{"formula": "monoclinic LiK2BO3", "sg": "C2, monoclinic", "xc": "r²SCAN", "upper bound on the polarization switching barrier [meV atom⁻¹]": 93.0, "polar well depth ΔE per atom (upper bound) [meV atom⁻¹]": 93.0, "energy of the nonpolar reference structure relative to the polar phase [meV atom⁻¹]": 93.0}
{"formula": "Ca6Cu3N5", "sg": "P42mc", "xc": "r²SCAN", "upper bound on the polarization switching barrier [meV atom⁻¹]": 279, "polar well depth ΔE per atom (upper bound) [meV atom⁻¹]": 264, "energy of the nonpolar reference structure relative to the polar phase [meV atom⁻¹]": 264}